DFT results

SnAu4Pd (C2/m, no. 12); DFT (r2SCAN); absorption of a small sphere in water (400 to 700 nm) 20 μm²/μm³; absorption of a small sphere in water (700 to 1350 nm) 3.8 μm²/μm³
Al3Zn2Mg (Immm, no. 71); DFT (r2SCAN); absorption of a small sphere in water (400 to 700 nm) 5.5 μm²/μm³; absorption of a small sphere in water (700 to 1350 nm) 2.8 μm²/μm³
AlPt5Ti4 (P4/mmm, no. 123); DFT (r2SCAN); absorption of a small sphere in water (400 to 700 nm) 15 μm²/μm³; absorption of a small sphere in water (700 to 1350 nm) 5.1 μm²/μm³
YPtGeSi (Cmcm); DFT (r2SCAN); absorption of a small sphere in water (400 to 700 nm) 16 μm²/μm³; absorption of a small sphere in water (700 to 1350 nm) 6.9 μm²/μm³
AlZnCoHf (F-43m, no. 216); DFT (r2SCAN); absorption of a small sphere in water (400 to 700 nm) 11 μm²/μm³; absorption of a small sphere in water (700 to 1350 nm) 3.4 μm²/μm³
Y8CTe3Se3 (R-3m, no. 166); r2SCAN+rVV10; absorption of a small sphere in water (400 to 700 nm) 26 μm²/μm³; absorption of a small sphere in water (700 to 1350 nm) 8.5 μm²/μm³
Cu2Zn3Ga (C2/m); DFT (r2SCAN); absorption of a small sphere in water (400 to 700 nm) 11 μm²/μm³; absorption of a small sphere in water (700 to 1350 nm) 3.8 μm²/μm³
CaGaF6 (Fm-3m); DFT (r2SCAN); absorption of a small sphere in water (400 to 700 nm) 2.3 μm²/μm³; absorption of a small sphere in water (700 to 1350 nm) 1.3 μm²/μm³
Fe2NbHf (P4/mmm, no. 123); DFT (r2SCAN); absorption of a small sphere in water (400 to 700 nm) 11 μm²/μm³; absorption of a small sphere in water (700 to 1350 nm) 4.4 μm²/μm³
Au4Ag4Pd (I4/mmm, no. 139); DFT (r2SCAN); absorption of a small sphere in water (400 to 700 nm) 30 μm²/μm³; absorption of a small sphere in water (700 to 1350 nm) 2.5 μm²/μm³
AlZn2AcSi (Imm2, no. 44); DFT (r2SCAN); absorption of a small sphere in water (400 to 700 nm) 11 μm²/μm³; absorption of a small sphere in water (700 to 1350 nm) 4.7 μm²/μm³
Nb2TiGe6 (C222, no. 21); DFT (r2SCAN); absorption of a small sphere in water (400 to 700 nm) 8.4 μm²/μm³; absorption of a small sphere in water (700 to 1350 nm) 3.5 μm²/μm³
SnInRh4Ba2 (P-3m1, no. 164); DFT (r2SCAN); absorption of a small sphere in water (400 to 700 nm) 18 μm²/μm³; absorption of a small sphere in water (700 to 1350 nm) 5.3 μm²/μm³
Fe8Sr8O23 (I4/mmm, no. 139); r2SCAN+U; absorption of a small sphere in water (400 to 700 nm) 14 μm²/μm³; absorption of a small sphere in water (700 to 1350 nm) 9.0 μm²/μm³
Al2Cu2La (I4/mmm, no. 139); DFT (r2SCAN); absorption of a small sphere in water (400 to 700 nm) 23 μm²/μm³; absorption of a small sphere in water (700 to 1350 nm) 6.2 μm²/μm³
InPt2Mg4Ge (P-6m2, no. 187); DFT (r2SCAN); absorption of a small sphere in water (400 to 700 nm) 17 μm²/μm³; absorption of a small sphere in water (700 to 1350 nm) 4.1 μm²/μm³